{"formula": "MnAu3Al", "sg": "P21/m, monoclinic", "xc": "r2SCAN", "lattice constant a [Å]": 4.758, "lattice constant b [Å]": 4.735, "lattice constant c [Å]": 7.633, "density [g/cm³]": 13.64, "mean distance to the nearest neighbour [Å]": 2.722, "β of the conventional cell [°]": 107.7}